Calculated properties

Crystal	Space group	Method	Modulus of rigidity (G) [GPa]	E [GPa]	Poisson's ratio	Mass density [g/cm³]	K [GPa]	Ranganathan–Ostoja-Starzewski anisotropy index	measured
cubic K$_{3}$Sb	Fm-3m	r2SCAN+rVV10	8.8	22.3	0.27	2.70	16.0	4.7	density = 2.59 g/cm³ (cubic, BiF3 type, X-ray density)
Cu$_{3}$Ge	P6$_{3}$/mmc	r2SCAN meta-GGA	49.2	133	0.35	8.83	145	0.00	-